Calculated properties

| Compound | Space group | Functional | Result |
|---|---|---|---|
| Ge2 Li3 Np1 Se6 | C2/m | r²SCAN | calculated band gap with SOC 0.00 eV |
| ordered MgIn0.75Al0.25 | P4/mmm | r²SCAN | In 5s contribution to N(EF) in states per eV per In atom 0.12; In 5p contribution to N(EF) in states per eV per In atom 0.41; Al 3p contribution to N(EF) in states per eV per Al atom 0.43 |